First-principles data

When ZrNb2Ru5B2 [Cmmm] is calculated with DFT-r2SCAN, the mean imaginary part of the interband dielectric function from 800 to 2500 nm is 16.

We ran DFT-r2SCAN on CaAu9Bi2 [P6_3/mmc] and found that its mean imaginary part of the interband dielectric function from 800 to 2500 nm is 48.

When Ni3ZnSi5 [C2/c] is calculated with DFT-r2SCAN, the mean imaginary part of the interband dielectric function from 800 to 2500 nm is 22.

When Pa6C5H [C2/m] is calculated with DFT-r2SCAN, the mean imaginary part of the interband dielectric function from 800 to 2500 nm is 17.

When YRuAl4 [Pmma] is calculated with DFT-r2SCAN, the mean imaginary part of the interband dielectric function from 800 to 2500 nm is 21.

We ran DFT-r2SCAN on Sr2Zn4InGe3 [P-4m2] and found that its mean imaginary part of the interband dielectric function from 800 to 2500 nm is 17.

When Pd4Sb [Cmmm] is calculated with DFT-r2SCAN, the mean imaginary part of the interband dielectric function from 800 to 2500 nm is 31.

When Pd12GaSn3 [P4/mmm] is calculated with DFT-r2SCAN, the mean imaginary part of the interband dielectric function from 800 to 2500 nm is 38.